Simulation summary

Compound, Symmetry, Case, Functional, Remark, Heat of solution with respect to the pure elemental solute [eV]
Hf3Te2, I4/mmm, dilute Al solute, r²SCAN+rVV10, it replaces Hf; with a chemical potential of -0.29 eV for the replaced atom, 0.69